According to PBEsol+DMFT, hexagonal MgNi2In in #194 has a Sommerfeld coefficient γ of 8.576 mJ/(mol K²).

According to r2SCAN, quasi-harmonic to first order, at constant pressure, with the electrons' part, if any, AuBe5-type HfNi5 has a CP (r²SCAN, T = 300 K) of 144.6 J/(mol K).

According to PET-MAD, harmonic, at constant volume, on a structure that the potential relaxed and DFT didn't, triclinic AgSiTe2 in #2 has a harmonic vibrational heat capacity at T = 298 K using a machine-learning force field (MLFF) of 93.6 J/(mol K).

According to r2SCAN+rVV10, tetragonal Ca2AuSb in #123 has a distance to the convex hull of 117 meV/atom, an atomization energy per atom of 3.70 eV/atom, an electronic density of states at the Fermi level N(EF) of 0.27 per eV per atom, an unenhanced Sommerfeld coefficient γ of 2.60 mJ/(mol K²), a D_calc of 6.45 g/cc and a formation energy E_f calculated with spin–orbit coupling (SOC) of -0.927 eV/atom.

At the r2SCAN level, tetragonal SrMg2Ag2 in #139 shows a distance to the convex hull of 56 meV/atom, an atomization energy per atom of 2.36 eV/atom, an electronic density of states at the Fermi level N(EF) of 0.52 per eV per atom, an unenhanced Sommerfeld coefficient γ of 6.10 mJ/(mol K²) and a D_calc of 4.64 g/cc.

At the PET-OMAD-S (machine-learned potential) level, MgLu3C in Pm-3m shows a lowest optical-branch frequency at the BZ center (negative for an imaginary mode) of 82.55 cm-1, a linear CTE α_avg (300 K) of 8.475 ppm/K, a Grüneisen constant γ at 300 K of 1.136, a CP(T = 300 K) of 115.70 J/(mol K) and a third-law entropy at 298.15 K of 179.40 J/(mol K).

According to PBEsol+DMFT, rhombohedral Fe3Cu2 in #166 (remark: not the ground state) has a Sommerfeld coefficient γ of 29.685 mJ/(mol K²).

According to r2SCAN, CeZr4S8 in R-3m has a distance to the convex hull of 15 meV/atom, an atomization energy per atom of 5.83 eV/atom, an electronic density of states at the Fermi level N(EF) of 0.39 per eV per atom, an unenhanced Sommerfeld coefficient γ of 12.0 mJ/(mol K²) and a D_calc of 4.10 g/cc.

At the PBEsol+DMFT level, TaNb2WSe8 in P-6m2 shows a Sommerfeld coefficient γ of 23.26 mJ/(mol K²).

At the r2SCAN+rVV10 level, amorphous Sn0.52Ga0.24Zn0.24Ox (remark: a learned potential made the glass) shows a vibrational entropy at 300 K of 2.43 k_B per atom and a ZPVE of 67.3 meV/atom.

According to r2SCAN+rVV10, rhombohedral CaNi in #166 has a distance to the convex hull of 7 meV/atom, an atomization energy per atom of 3.65 eV/atom, an electronic density of states at the Fermi level N(EF) of 0.67 per eV per atom, an unenhanced Sommerfeld coefficient γ of 3.16 mJ/(mol K²) and a D_calc of 3.37 g/cc.

According to r2SCAN, tetragonal Ti5Co4Ga in #123 has a distance to the convex hull of 23 meV/atom, an atomization energy per atom of 4.93 eV/atom, an electronic density of states at the Fermi level N(EF) of 0.47 per eV per atom, an unenhanced Sommerfeld coefficient γ of 11.1 mJ/(mol K²) and a D_calc of 6.55 g/cc.

According to r2SCAN, tetragonal Zr5MnSb2 in #140 has a distance to the convex hull of 4 meV/atom, an atomization energy per atom of 5.19 eV/atom, an electronic density of states at the Fermi level N(EF) of 0.62 per eV per atom, an unenhanced Sommerfeld coefficient γ of 11.76 mJ/(mol K²), a D_calc of 7.27 g/cc and a formation energy E_f calculated with spin–orbit coupling (SOC) of -0.597 eV/atom.

At the PBEsol level, dhcp copper (Cu) shows a lowest optical-branch frequency at the BZ center (negative for an imaginary mode) of 78.91 cm-1, a linear CTE α_avg (300 K) of 14.09 ppm/K, a Grüneisen constant γ at 300 K of 2.026, a CP(T = 300 K) of 24.27 J/(mol K) and a third-law entropy at 298.15 K of 31.57 J/(mol K). As measured, Cu (Fm-3m) has a Grüneisen parameter of 1.96 (derived from expansion, compressibility and heat capacity), a heat capacity of 24.44 J/(mol K) (300 K) and a standard entropy of 33.15 J/(mol K) (298.15 K). As measured, Cu (cubic, Fm-3m) has a linear thermal expansion coefficient of 17 10⁻⁶/K (298 K).

According to r2SCAN, orthorhombic Ca3MgPd2 in #71 has a distance to the convex hull of 91 meV/atom, an atomization energy per atom of 3.17 eV/atom, an electronic density of states at the Fermi level N(EF) of 0.56 per eV per atom, an unenhanced Sommerfeld coefficient γ of 7.98 mJ/(mol K²) and a D_calc of 3.93 g/cc.

According to r2SCAN+rVV10, rhombohedral VW4Se10 in #160 has a constant-volume heat capacity at 50 K of 82 J/(mol K), a constant-volume heat capacity at 100 K of 210 J/(mol K), a constant-volume heat capacity at 200 K of 316 J/(mol K), a constant-volume heat capacity at 298 K of 346 J/(mol K), a constant-volume heat capacity at 600 K of 368 J/(mol K) and a constant-volume heat capacity at 1000 K of 372 J/(mol K).

According to r2SCAN, Mg2Co3Ni in R-3m has a distance to the convex hull of 50 meV/atom, an atomization energy per atom of 3.72 eV/atom, an electronic density of states at the Fermi level N(EF) of 0.71 per eV per atom, an unenhanced Sommerfeld coefficient γ of 10.02 mJ/(mol K²) and a D_calc of 5.95 g/cc.

At the r2SCAN level, orthorhombic Ni14IrCu in #38 shows a distance to the convex hull of 36 meV/atom, an atomization energy per atom of 4.73 eV/atom, an electronic density of states at the Fermi level N(EF) of 1.16 per eV per atom, an unenhanced Sommerfeld coefficient γ of 43.7 mJ/(mol K²), a D_calc of 10.26 g/cc and a formation energy E_f calculated with spin–orbit coupling (SOC) of 0.031 eV/atom.

According to r2SCAN, harmonic, cubic BaW4O12 in #229 has an upper bound over lower bound of the lowest forbidden phonon frequency range (DFT-r2SCAN, 1 if there is none) of 1, an E_ZPE (r2SCAN) of 69.2 meV/atom and a phonon entropy at 298 K calculated with r2SCAN of 309 J/(mol K).

At the r2SCAN level, tetragonal Mg4TiPd5 in #123 shows a distance to the convex hull of 4 meV/atom, an atomization energy per atom of 3.88 eV/atom, an electronic density of states at the Fermi level N(EF) of 0.41 per eV per atom, an unenhanced Sommerfeld coefficient γ of 9.6 mJ/(mol K²) and a D_calc of 7.17 g/cc.

At the r2SCAN level, triclinic Mg2ZnSi2 in #2 shows a distance to the convex hull of 111 meV/atom, an atomization energy per atom of 2.88 eV/atom, an electronic density of states at the Fermi level N(EF) of 0.18 per eV per atom, an unenhanced Sommerfeld coefficient γ of 2.05 mJ/(mol K²) and a D_calc of 3.17 g/cc.

At the r2SCAN level, orthorhombic Ca7Pd2Ag2 in #44 shows a distance to the convex hull of 35 meV/atom, an atomization energy per atom of 2.98 eV/atom, an electronic density of states at the Fermi level N(EF) of 0.48 per eV per atom, an unenhanced Sommerfeld coefficient γ of 12.5 mJ/(mol K²) and a D_calc of 3.74 g/cc.

At the PBEsol+DMFT level, Ru5NiSi6 in C2/m shows a Sommerfeld coefficient γ of 16.30 mJ/(mol K²).

At the PBEsol+DMFT level, tetragonal gadolinium cuprate (100) (Gd2CuO4) in #139 (film thickness 3.9 Å) shows a Sommerfeld coefficient γ of 2.961 mJ/(mol K²).

At the r2SCAN level, orthorhombic V5Mn6Al in #71 shows a distance to the convex hull of 0.0 meV/atom, an atomization energy per atom of 4.14 eV/atom, an electronic density of states at the Fermi level N(EF) of 0.45 per eV per atom, an unenhanced Sommerfeld coefficient γ of 12.8 mJ/(mol K²) and a D_calc of 6.35 g/cc.

At the r2SCAN level, triclinic Zr6CuO in #2 shows a distance to the convex hull of 90 meV/atom, an atomization energy per atom of 5.83 eV/atom, an electronic density of states at the Fermi level N(EF) of 0.77 per eV per atom, an unenhanced Sommerfeld coefficient γ of 14.56 mJ/(mol K²) and a D_calc of 6.77 g/cc.

At the PBEsol level, RuPt3 in Pm-3m shows a linear CTE α_avg (300 K) of 7.907 ppm/K, a Grüneisen constant γ at 300 K of 2.528, a CP(T = 300 K) of 101.76 J/(mol K) and a third-law entropy at 298.15 K of 149.76 J/(mol K).

According to PBEsol+DMFT, cubic LaCu3O4 in #223 (P = 4 GPa) has a Sommerfeld coefficient γ of 10.848 mJ/(mol K²).

At the PBEsol+DMFT level, tetragonal Nb4W5 in #139 (+3.6% uniaxial deformation along [110]) shows a Sommerfeld coefficient γ of 12.357 mJ/(mol K²).

According to PBEsol+DMFT, rhombohedral molybdenum triboride (MoB3) in #166 (+1.6% (0001) biaxial strain) has a Sommerfeld coefficient γ of 1.164 mJ/(mol K²).

At the r2SCAN level, rhombohedral ScTi2Mn9 in #166 shows an atomization energy per atom of 3.56 eV/atom, an electronic density of states at the Fermi level N(EF) of 0.50 per eV per atom, an unenhanced Sommerfeld coefficient γ of 14.3 mJ/(mol K²) and a D_calc of 5.85 g/cc.

According to PBEsol+DMFT, Cu3NiTe3Se in R3m has a Sommerfeld coefficient γ of 10.424 mJ/(mol K²).